r2SCAN+rVV10 with HSE06 band edges gives C on the As site (CAs) in AsBaCaMgP in Cmc2<sub>1</sub> a transition level above valence band (+1/0) of 0.09 eV, a transition level below conduction band (+1/0) of 1.22 eV, a transition level above valence band (0/-1) of 0.82 eV and a transition level below conduction band (0/-1) of 0.50 eV.
HSE predicts that an O self-interstitial (O<sub>i</sub>) in BaCl<sub>2</sub>·H<sub>2</sub>O in Pnma has a transition level above valence band (+2/+1) of 0.31 eV, a transition level below conduction band (+2/+1) of 6.30 eV, a transition level above valence band (+1/0) of 0.92 eV, a transition level below conduction band (+1/0) of 5.70 eV, a transition level above valence band (0/-2) of 2.86 eV and a transition level below conduction band (0/-2) of 3.75 eV.
r2SCAN with HSE06 band edges gives an In self-interstitial (In<sub>i</sub>) in In<sub>3</sub>S<sub>6</sub>Y in P2<sub>1</sub>/m (remark: further charges may be stable) a transition level above valence band (+3/+2) of 1.45 eV, a transition level below conduction band (+3/+2) of 0.52 eV, a transition level above valence band (+2/+1) of 1.48 eV, a transition level below conduction band (+2/+1) of 0.50 eV, a transition level above valence band (+1/0) of 1.97 eV and a transition level below conduction band (+1/0) of 0.01 eV.
DD-RSH-CAM gives Ba on the K site (BaK) in AuK<sub>2</sub>P in Cmcm a transition level above valence band (+1/0) of 1.91 eV and a transition level below conduction band (+1/0) of 0.04 eV.
DD-RSH-CAM gives an O self-interstitial (O<sub>i</sub>) in strontium selenite (SrSeO<sub>3</sub>) in P2<sub>1</sub>/c (remark: further charges may be stable) a transition level above valence band (0/-2) of 4.89 eV and a transition level below conduction band (0/-2) of 2.72 eV.
r2SCAN+rVV10 with HSE06 band edges gives a Hg monovacancy (VHg) in BeHg<sub>3</sub>Te<sub>4</sub> in I-42m (site at 0 0 0, multiplicity 2, Wyckoff letter a) a transition level above valence band (0/-1) of 0.02 eV, a transition level below conduction band (0/-1) of 0.85 eV, a transition level above valence band (-1/-2) of 0.07 eV and a transition level below conduction band (-1/-2) of 0.79 eV.
HSE predicts that N on the Se site (NSe) in Mg<sub>3</sub>S<sub>2</sub>Se in Immm (remark: further charges may be stable) has a transition level above valence band (0/-1) of 0.37 eV and a transition level below conduction band (0/-1) of 2.85 eV.
DD-RSH-CAM gives interstitial O in hexagonal BaTiO3 in P63/mmc (remark: further charges may be stable; The perfect crystal gains by a distortion that a defect or a carrier set off in another calculation, so it is probably unstable at 0 K, and these numbers are for the undistorted form) a transition level above valence band (0/-2) of 3.04 eV and a transition level below conduction band (0/-2) of 1.24 eV.